Simulation summary

crystal; symmetry; theory; remark; net magnetic moment [μB/formula unit]
Fe4KCsAs4; No. 65; rSCAN; another spin order may be lower; 5.77